Simulation summary

tetragonal MoO2(001) grown on NaYS2(10-14)
functional: r²SCAN+rVV10
remark: this method failed a lab check: work of separation
work of separation: 0.89 J m⁻²

C2/m As2Te3(100) on C2221 BaNb2O6(010)
functional: r²SCAN+rVV10
work of separation: 0.254 J m⁻²
shortest film–substrate distance: 2.77 Å
dipole-induced potential shift at the interface: -0.0684 eV

CeO2(110) grown on GaP(110)
functional: r²SCAN+rVV10
work of separation: 1.47 J m⁻²
shortest film–substrate distance: 1.91 Å
dipole-induced potential shift at the interface: -2.20 eV

Ca4As2O(103) grown on CaSnF6(11-20)
functional: r²SCAN+rVV10
work of separation: 1.76 J m⁻²
shortest film–substrate distance: 2.12 Å
dipole-induced potential shift at the interface: 0.70 eV

NiWO4(010) grown on MgWO4(010)
functional: r²SCAN+rVV10
work of separation: 1.35 J m⁻²
shortest film–substrate distance: 2.21 Å
dipole-induced potential shift at the interface: 0.504 eV

Ta2N(10-10) grown on CsCuO(100)
functional: r²SCAN+rVV10
remark: this method failed a lab check: work of separation
work of separation: 1.53 J m⁻²

MgF2(100) grown on AlP(110)
functional: r²SCAN+rVV10
work of separation: 1.01 J m⁻²
shortest film–substrate distance: 1.78 Å
dipole-induced potential shift at the interface: -0.907 eV

Fm-3m Pt(110) on Pnma SrTa2O6(100)
functional: r²SCAN+rVV10
remark: this method failed a lab check: work of separation
work of separation: 1.53 J m⁻²